Simulation summary

CrB-type titanium monoboride by r2SCAN -> v_t (polycrystal) 6.613 km/s, elastic Debye temperature θ_D 983.3 K; vs measured: TiB (Pnma): Debye temperature = 662 K (calorimetric, traces of TiB2, low-temperature specific heat)